DFT-r2SCAN run on HfO2 (space group Pca21), Si on Hf's site next to a vacancy of O finished: binding energy (positive if they attract) (Si_Hf(-2) + v_O(-2) → Si_Hf–v_O(-4)) = 1.41 eV
DFT-HSE06 run on hexagonal La2O3 (space group P-3m1), Y on La's site next to a vacancy of La (remark: the host may rearrange around Y_La–v_La(0); the host may rearrange around v_La(0)) finished: binding energy (positive if they attract) (Fermi level at the host's own trapped hole's level) = 0.10 eV, binding energy (positive if they attract) (between neutral defects) = 0.24 eV
DFT-HSE06 run on diamond cubic Si, pair made of a substitutional Au atom and a substitutional Te atom finished: binding energy (positive if they attract) (Fermi level at the valence band's top) = 0.69 eV, binding energy (positive if they attract) (Fermi level at mid-gap) = 1.54 eV, binding energy (positive if they attract) (Fermi level at the conduction band's bottom) = 1.92 eV, binding energy (positive if they attract) (between neutral defects) = 2.14 eV
PBE0 run on cubic In2O3, pair made of a Ga substitutional on In and a vacancy on the O sublattice finished: binding energy (positive if they attract) (Ga_In(0) + v_O(+2) → Ga_In–v_O(+2)) = 0.50 eV
DFT-HSE06 run on 4H-SiC (space group #186), pair made of a F substitutional on C and a vacancy on the Si sublattice (remark: v_Si can rearrange into a lower defect) finished: binding energy (positive if they attract) (F_C(+2) + v_Si(0) → F_C–v_Si(+2)) = 4.13 eV, binding energy (positive if they attract) (F_C(+1) + v_Si(0) → F_C–v_Si(+1)) = 4.41 eV, binding energy (positive if they attract) (F_C(+1) + v_Si(-1) → F_C–v_Si(0)) = 3.98 eV, binding energy (positive if they attract) (F_C(+1) + v_Si(-2) → F_C–v_Si(-1)) = 4.37 eV, binding energy (positive if they attract) (F_C(+1) + v_Si(-3) → F_C–v_Si(-2)) = 4.35 eV, binding energy (positive if they attract) (F_C(0) + v_Si(-3) → F_C–v_Si(-3)) = 4.37 eV